formula & space group & theory & electric field gradient V_zz at Fe [×10²¹ V/m²] & asymmetry parameter η of the Fe EFG tensor & electric field gradient V_zz at Rh [×10²¹ V/m²] & asymmetry parameter η of the Rh EFG tensor \\
\hline
Sr3Fe2RhO9 & P-3m1 & r²SCAN+U & 1.31 & 0.00 & 0.40 & 0.00 \\